Simulation summary

HSE06+D3 run on SiSSe in P21/c, +2% uniaxial strain along [001], other dimensions held finished: average nearest-neighbor distance = 2.176 angstrom, shortest S nearest-neighbour distance = 2.130 angstrom, first-shell S bond distance (max.) = 2.135 angstrom
r²SCAN run on In4Co in I4/m, on the lattice of Mg4Co finished: average nearest-neighbor distance = 2.636 angstrom, mean bond length between the In site and its 2 nearest neighbours = 2.636 angstrom
r²SCAN run on SnSi4C in Imm2, -3.6% biaxial strain in the (001) plane, other dimensions held finished: average nearest-neighbor distance = 2.159 angstrom, shortest Si nearest-neighbour distance = 1.994 angstrom, first-shell Si bond distance (max.) = 2.491 angstrom
PBEsol run on CoAg in R-3m, +1.6% biaxial strain in the (0001) plane, other dimensions held finished: average nearest-neighbor distance = 2.714 angstrom, shortest Co nearest-neighbour distance = 2.714 angstrom, first-shell Co bond distance (max.) = 2.717 angstrom
r²SCAN run on BaPt2Zn4 in P42/mnm, (100) face, 7.9 Å film finished: average nearest-neighbor distance = 2.607 angstrom, slab thickness between the outermost nuclei = 7.765 angstrom, closest atom–atom distance = 2.460 angstrom
r²SCAN run on Sc2ZrPdPt2 in C2/c, +2% biaxial strain in the (001) plane, other dimensions held finished: average nearest-neighbor distance = 2.779 angstrom, shortest Zr nearest-neighbour distance = 2.764 angstrom, first-shell Zr bond distance (max.) = 2.823 angstrom
HSE06 run on Cd5SeTe4 in Imm2, (100) surface, 9.1 Å film finished: average nearest-neighbor distance = 2.723 angstrom, slab thickness between the outermost nuclei = 7.436 angstrom, closest atom–atom distance = 2.599 angstrom
r²SCAN run on ordered MgS0.2Se0.8 in I4/mmm, +1.5% biaxial strain in the (001) plane, other dimensions held finished: average nearest-neighbor distance = 2.674 angstrom, shortest Se nearest-neighbour distance = 2.665 angstrom, first-shell Se bond distance (max.) = 2.788 angstrom
r²SCAN run on Cu2ZnGeS2Se2 in Pmn21, (110) surface, 10.0 Å film finished: average nearest-neighbor distance = 2.277 angstrom, slab thickness between the outermost nuclei = 9.116 angstrom, closest atom–atom distance = 2.210 angstrom
r²SCAN run on SrIrZnSn in R3m, (11-20) face, 8.8 Å film finished: average nearest-neighbor distance = 2.690 angstrom, slab thickness between the outermost nuclei = 6.892 angstrom, closest atom–atom distance = 2.481 angstrom
PBEsol run on RbSnCl3 in Amm2, (010) face, 11.4 Å film finished: average nearest-neighbor distance = 2.760 angstrom, slab thickness between the outermost nuclei = 9.855 angstrom, closest atom–atom distance = 2.526 angstrom
r²SCAN run on TaZrC in P31m, on the lattice of TaNbC finished: average nearest-neighbor distance = 2.165 angstrom, mean bond length between the Zr site and its 3 nearest neighbours = 2.242 angstrom